crystal; method; remark; calculated energy gap of the insulator [eV]
MoS₂ monolayer covered by a-AlN; dielectric-dependent PBE0; "a learned potential made the glass; this method failed its lab check"; 3.638
amorphous Si0.8Hf0.2O2 on InGaAs2; dielectric-dependent PBE0; "a learned potential made the glass; this method failed its lab check"; 8.956
amorphous La0.7Ta0.3O1.8 on Ge; dielectric-dependent PBE0; "a learned potential made the glass; this method failed its lab check"; 5.670